crystal	symmetry	method	remark	result
La$_{2}$Zn$_{5}$In$_{3}$	No. 115	r2SCAN+SOC	-	unit cell volume (10 atoms) 220.9 Å³
PbGaAlS4	P4/nbm	hybrid DFT (HSE06)	-	unit cell volume (Z = 2) 329.9 Å³; volume per atom 23.56 Å³
SiC	No. 156	non-SCC DFTB (tight binding)	-	unit cell volume (Z = 3) 65.14 Å³
bixbyite Lu$_{2}$O$_{3}$	-	DFT (PBE)	-	unit cell volume (80 atoms) 1148 Å³
PtFe	R-3m	SevenNet-l3i5 (machine-learned potential)	-	unit cell volume (hexagonal axes, 6 atoms) 85.92 Å³; volume per atom 14.32 Å³
Bi$_{2}$O$_{3}$	No. 77	r2SCANh	-	unit cell volume (Z = 2) 224.2 Å³; volume per atom 22.42 Å³
β-Pd3Mg	Pm-3m	DFT (r2SCAN)	-	unit cell volume 60.82 Å³; number of atoms in the cell 4
HfSn$_{2}$SiO$_{8}$	No. 25	hybrid DFT (HSE06)	-	unit cell volume 265.7 Å³; number of formula units Z 2; volume per atom 11.07 Å³
Yb2Pd5Pt	I4/mmm	OFR2	-	unit cell volume (Z = 2) 255.5 Å³; volume per atom 15.97 Å³
Al$_{15}$Sn$_{8}$WO$_{32}$	No. 1	DFT (r2SCAN)	-	unit cell volume 804.7 Å³; number of atoms in the cell 56; volume per atom 14.37 Å³
CsNaCeO$_{3}$	No. 11	DFT (r2SCAN)	-	unit cell volume 244.2 Å³; number of formula units Z 2; volume per atom 20.35 Å³
Li$_{2}$HfMoO$_{6}$	No. 146	DFT (PBE)	-	unit cell volume (hexagonal axes, 30 atoms) 328.1 Å³
SrPbTi$_{2}$O$_{6}$	No. 25	PET-OMat-S (machine-learned potential)	doubtful: it relaxed to a cell whose proportions differ from the given one's by over 8%	unit cell volume (Z = 1) 138.9 Å³
A15 V$_{3}$Al	-	MACE-MPA-0 (machine-learned potential)	-	unit cell volume (8 atoms) 110.9 Å³; volume per atom 13.86 Å³
Sc$_{2}$InN$_{3}$	No. 139	PET-MAD-S 1.6+D3(BJ) (machine-learned potential)	-	unit cell volume (12 atoms) 139.4 Å³
Ti$_{4}$WCo$_{3}$	No. 123	HSE12	-	unit cell volume 108.7 Å³; number of formula units Z 1
InBAsSb	No. 160	DFT-LDA	-	unit cell volume (hexagonal axes, Z = 3) 244.8 Å³
B$_{6}$N$_{5}$As	No. 38	r2SCAN+D3(BJ)	-	unit cell volume (Z = 2) 243.1 Å³
Ta4NbMo5	P4/mmm	DFT (PBEsol)	-	unit cell volume 163.1 Å³; number of formula units Z 1
CaZr$_{2}$Co$_{2}$	No. 139	rev-vdW-DF2	-	unit cell volume (Z = 2) 196.4 Å³
α-Cd3P2	P42/nmc	DFT (PBEsol)	-	unit cell volume (40 atoms) 925.2 Å³; volume per atom 23.13 Å³
V2BiO6	P42/mnm	PBE+U	-	unit cell volume (18 atoms) 215.8 Å³; volume per atom 11.99 Å³
Cs$_{2}$GeF$_{2}$Cl$_{4}$	No. 139	SevenNet-l3i5 (machine-learned potential)	-	unit cell volume 539.5 Å³; number of atoms in the cell 18
TeSe$_{3}$	No. 167	r2SCAN+D4	-	unit cell volume (hexagonal axes) 590.8 Å³; number of atoms in the cell 24; volume per atom 24.62 Å³
Na$_{3}$PS$_{4}$	No. 121	r2SCAN+rVV10	-	unit cell volume (16 atoms) 364.6 Å³; volume per atom 22.79 Å³
Na$_{4}$B$_{2}$O$_{5}$	No. 15	DFT (r2SCAN)	-	unit cell volume 491.9 Å³; number of atoms in the cell 44; volume per atom 11.18 Å³
Cu5Hg2Al	I4/mmm	TM	doubtful: the cell isn't fully relaxed	unit cell volume (16 atoms) 222.1 Å³; volume per atom 13.88 Å³
TiNbGe2As2	P4mm	DFT (r2SCAN)	-	unit cell volume (6 atoms) 100.7 Å³; volume per atom 16.78 Å³
hexagonal InGaO$_{3}$	-	DFT-LDA	-	unit cell volume (10 atoms) 112.0 Å³
YWN3	C2/c	SevenNet-l3i5 (machine-learned potential)	-	unit cell volume 637.6 Å³; number of atoms in the cell 40
Ti$_{15}$WS$_{32}$	No. 166	DFT (r2SCAN)	-	unit cell volume (hexagonal axes) 2827 Å³; number of formula units Z 3
BaAu2H2	P-6m2	DFT (r2SCAN)	-	unit cell volume 97.45 Å³; number of atoms in the cell 5; volume per atom 19.49 Å³